DFT results

crystal & space group & method & remark & result \\
\hline
Co89Ta11 amorphous alloy (at.%) & - & DFT-r2SCAN & a learned potential made the glass; some cells are partly ordered & density 10.3 g/cm³ \\
CuAu3Ga2Al2Te8 & P2/m & DFT-r2SCAN & - & density 6.35 g/cm³; energy above competing phases 37 meV/atom; cohesive energy 3.14 eV/atom \\
Bi4Au2CuThLaBa & No. 9 & r2SCAN+rVV10 & - & density 10.87 g/cm³; energy above competing phases 23 meV/atom; cohesive energy 4.24 eV/atom \\
Sn5S2Se2Te & No. 160 & DFT-r2SCAN & - & density 5.655 g/cm³; mean distance to the nearest neighbour 2.870 Å; lattice constant a 4.231 Å; lattice constant c 53.60 Å; mean distance from the Sn site to its first shell of neighbours 3.010 Å \\
barium calcium aluminum silicide (BaCa2Al2Si2) & No. 71 & DFT-r2SCAN & - & density 2.89 g/cm³; energy above competing phases 17 meV/atom; cohesive energy 3.72 eV/atom; states at Fermi level 0.29 per eV per atom \\
Zr65W14Cu12Si9 amorphous alloy (at.%) & - & DFT-r2SCAN & a learned potential made the glass & density 7.90 g/cm³ \\
lanthanum palladium oxide (LaPdO3) & No. 167 & DFT-r2SCAN & - & density 7.58 g/cm³ \\
Fe46Ni38Hf16 amorphous alloy (at.%) & - & DFT-r2SCAN & a learned potential made the glass & density 9.85 g/cm³ \\